First-principles data

1. MgHgCd2S4 (space group I-42m), Cd vacancy: r2SCAN+rVV10 with HSE06 band edges transition level above valence band (+3/+2) 0.05 eV, transition level below conduction band (+3/+2) 2.16 eV, transition level above valence band (+2/0) 0.78 eV, transition level below conduction band (+2/0) 1.43 eV, transition level above valence band (-1/-2) 1.16 eV, transition level below conduction band (-1/-2) 1.06 eV